Calculated properties

compound, symmetry, functional, result
Hf2MgSc2, R-3m, r²SCAN, ħω_p 2.48 eV; rms electron group velocity at EF 2.54 ×10⁵ m/s; bulk resistivity × electron mean free path 21.6 ×10⁻¹⁶ Ω m²; lowest Drude plasma frequency 0.73 eV; maximum plasma frequency 3.00 eV; resistivity scaling figure of merit ρλ for the best axis 15.0 ×10⁻¹⁶ Ω m²
GaPtV, Cmmm, r²SCAN, ħω_p 4.66 eV; rms electron group velocity at EF 5.24 ×10⁵ m/s; bulk resistivity × electron mean free path 13.7 ×10⁻¹⁶ Ω m²; lowest Drude plasma frequency 3.15 eV; maximum plasma frequency 5.43 eV; resistivity scaling figure of merit ρλ for the best axis 11.0 ×10⁻¹⁶ Ω m²
Sc3Se4Y, Cmmm, r²SCAN, ħω_p 5.52 eV; rms electron group velocity at EF 6.50 ×10⁵ m/s; bulk resistivity × electron mean free path 11.0 ×10⁻¹⁶ Ω m²; lowest Drude plasma frequency 5.50 eV; maximum plasma frequency 5.56 eV; resistivity scaling figure of merit ρλ for the best axis 10.8 ×10⁻¹⁶ Ω m²
HfCu4Sn, F-43m, r²SCAN, ħω_p 3.95 eV; rms electron group velocity at EF 3.53 ×10⁵ m/s; bulk resistivity × electron mean free path 12.0 ×10⁻¹⁶ Ω m²
Cu2Y5, C2/c, r²SCAN, ħω_p 1.45 eV; rms electron group velocity at EF 1.62 ×10⁵ m/s; bulk resistivity × electron mean free path 40.7 ×10⁻¹⁶ Ω m²; lowest Drude plasma frequency 1.18 eV; maximum plasma frequency 1.78 eV; resistivity scaling figure of merit ρλ for the best axis 28.3 ×10⁻¹⁶ Ω m²
CoGe2Pd, Pmc21, r²SCAN, ħω_p 2.27 eV; rms electron group velocity at EF 4.66 ×10⁵ m/s; bulk resistivity × electron mean free path 48.6 ×10⁻¹⁶ Ω m²; lowest Drude plasma frequency 1.67 eV; maximum plasma frequency 3.13 eV; resistivity scaling figure of merit ρλ for the best axis 27.5 ×10⁻¹⁶ Ω m²
IrPdV2, Pmmn, r²SCAN, ħω_p 2.84 eV; rms electron group velocity at EF 2.57 ×10⁵ m/s; bulk resistivity × electron mean free path 17.4 ×10⁻¹⁶ Ω m²; lowest Drude plasma frequency 2.53 eV; maximum plasma frequency 3.25 eV; resistivity scaling figure of merit ρλ for the best axis 13.8 ×10⁻¹⁶ Ω m²
Ba2Ga3Mg5, Ibam, r²SCAN, ħω_p 2.51 eV; rms electron group velocity at EF 3.16 ×10⁵ m/s; bulk resistivity × electron mean free path 27.6 ×10⁻¹⁶ Ω m²; lowest Drude plasma frequency 2.06 eV; maximum plasma frequency 2.76 eV; resistivity scaling figure of merit ρλ for the best axis 23.9 ×10⁻¹⁶ Ω m²